| crystal | symmetry | theory | remark | result |
|---|---|---|---|---|
| As$_{2}$TeSeBr$_{2}$ | Cm | rVV10 | - | unit cell volume (Z = 4) 684.3 Å³; volume per atom 28.51 Å³ |
| CuZn2BS4 | I-42m | PBE | - | volume of the unit cell 273.8 Å³; number of atoms in the cell 16 |
| CsNaTe | P4/nmm | PBEsol | - | unit cell volume (6 atoms) 234.5 Å³ |
| Cd4Pb2S3Se3 | P3m1 | LDA | - | volume of the unit cell 342.8 Å³; number of formula units Z 1 |
| Sn$_{4}$C$_{2}$AsSe | P$\bar{6}$m2 | PET-MAD-S 1.6 (machine-learned potential) | - | unit cell volume 149.3 Å³; number of formula units Z 1 |
| CoPt$_{3}$ | Pmmm | MACE-MPA-0 (machine-learned potential) | - | volume of the unit cell (Z = 1) 58.81 Å³ |
| CrSe$_{2}$ | P$\bar{3}$m1 | r2SCAN+rVV10 | - | unit cell volume 60.78 Å³; number of formula units Z 1 |
| CrPtAl | P63/mmc | PBEsol | not the ground state | conventional cell volume (6 atoms) 86.05 Å³; volume per atom 14.34 Å³ |
| SrAgCoF6 | P42nm | r2SCAN+U | - | volume of the unit cell 279.5 Å³; number of formula units Z 2 |
| Y$_{3}$Ag$_{2}$ | Cmmm | PBEsol | - | unit-cell volume 253.9 Å³; number of formula units Z 2 |
| Zn6SeTe5 | P-3m1 | PBE | - | unit cell volume (Z = 1) 284.4 Å³ |
| MoNbO$_{4}$ | P$\bar{4}$2$_{1}$m | CHGNet 0.3.0 (machine-learned potential) | doubtful: it relaxed to a cell whose proportions differ from the given one's by over 8% | unit cell volume (12 atoms) 150.3 Å³; volume per atom 12.52 Å³ |
| MgCd$_{3}$F$_{8}$ | Immm | r2SCAN+D4 | - | cell volume V (24 atoms) 335.9 Å³ |
| AlAsGeSe | P3m1 | PBEsol+D3(BJ) | - | volume of the unit cell (4 atoms) 91.67 Å³; volume per atom 22.92 Å³ |
| PtAuIn4 | R-3m | PBE | - | cell volume (hexagonal axes) 425.6 Å³; number of formula units Z 3 |
| ZrTiVS6 | Cm | r2SCAN+D3(BJ) | - | unit-cell volume 359.1 Å³; number of formula units Z 2; volume per atom 19.95 Å³ |